First-principles data

Compound, Symmetry, Case, Theory, Defect emission peak energy [eV], Classical barrier for nonradiative carrier capture [eV]
Zn2Ti3O8, P4332, N on O's site, "r2SCAN, against HSE06's band edges", 1.23, 0.32